non-crystalline B:H (44 at.% H, 1.771 g/cm3)
functional: r²SCAN+rVV10
remark: a learned potential made the glass; the glass is under strong stress
pressure: 14.6 GPa

melt-quenched amorphous C45H22N7Si26 (density 2.226 g/cm³)
functional: r²SCAN+rVV10
remark: a learned potential made the glass
pressure: -0.9 GPa

non-crystalline SiB₃C₁₆ (2.995 g/cm3)
functional: r²SCAN+rVV10
remark: a learned potential made the glass
pressure: 5.5 GPa

non-crystalline Si:H (12 at.% H, 2.281 g/cm3)
functional: r²SCAN+rVV10
remark: a learned potential made the glass
pressure: 2.6 GPa